Simulation summary

| crystal | space group | theory | remark | magnetic moment [μB/formula unit] |
|---|---|---|---|---|
| TiCrMnC | P4/nmm | r2SCAN | the magnetic order is undecided | 0.00 |